First-principles data

Na2C2PN (Pmm2)
functional: r²SCAN
volume of the unit cell (6 atoms): 116.8 Å³

TiZnGa2 (P4/mmm)
functional: HSE03
volume of the unit cell: 60.33 Å³
number of atoms in the cell: 4
volume per atom: 15.08 Å³